Simulation summary

formula	space group	theory	bulk elastic modulus [GPa]
Ga₄Y₂Sr₆O₁₅	C2, No. 5	r2SCAN	94
BaPbWO6	P312	PBEsol	77